Simulation summary

PBEsol run on Al3NiPt2Hf3 (space group P-62m), (10-10) face, t_film = 6.1 Å finished: computed band gap = 0.0 eV
r2SCAN+U run on LaCr3Ti4O12 (space group Im-3) finished: magnetic polarization J = 0.71 T, P(EF) = 100 %
PBEsol run on CdSnAs2 (cadmium tin arsenide) (space group Ama2), (001) biaxial strain, ε = -1.5% finished: near-Fermi-level density of states (DOS, window half-width ≈ 0.4 eV) = 0.132 states/eV per atom, strain energy per atom = 2.591 meV atom⁻¹, average of the two in-plane principal stresses (tension taken as positive) = -0.940 GPa
HSE06 run on Sr4Zn3F14 (space group P-62m), (11-20) surface, ending in F over F and 2 Zn, from the bulk band edges finished: surface electron affinity χ = 2.3 eV
r2SCAN+rVV10 run on C24H18CuN2O8 (space group P-1) finished: 45 component of the elastic stiffness tensor in Voigt notation = 2.5 GPa, 46 component of the elastic stiffness tensor in Voigt notation = -1.2 GPa, 56 component of the elastic stiffness tensor in Voigt notation = -0.1 GPa
rev-vdW-DF2 run on CdN6 (space group P2_1/c), keeping the ZnN6 lattice finished: avg. NN distance rNN = 1.327 angstrom, mean distance between the cadmium site and the 4 closest atoms = 2.321 angstrom
r2SCAN run on ZnMgBa2 (space group Fm-3m) finished: ⟨V_Bader⟩(Ba) = 34.4 Å3, ⟨V_Bader⟩(Mg) = 41.5 Å3, ⟨V_Bader⟩(Zn) = 41.7 Å3
r2SCAN+U+rVV10 run on MnFr3O4 (space group Imm2) finished: E_above_hull = 0.0 meV atom⁻¹, ρ = 6.79 g cm⁻³, spin-orbit-corrected formation energy per atom = -1.723 eV atom⁻¹
r2SCAN run on SrFI (space group P4/nmm), on the lattice of BaFI (remark: doubtful: two programs disagree under PBEsol) finished: avg. NN distance rNN = 2.894 angstrom
PET-OMat-S (machine-learned potential) run on NiCuU2P4 (space group P-4m2), (1+1) SL finished: cell volume per atom = 16 Å³/atom
HSE06 run on HfZrO4 (HZO) (space group Pc), pair made of a missing Zr atom and F replacing O, alloy with ordered site occupancy (remark: F_O–v_Zr can rearrange into a lower defect) finished: E(-1/-3) - E_VBM = 1.70 eV, E_CBM - E(-1/-3) = 3.88 eV
r2SCAN run on Al4PtLa (space group Cmcm) finished: imaginary part of the interband dielectric function at 3 eV = 14, imaginary part of the interband dielectric function at 5 eV = 7.3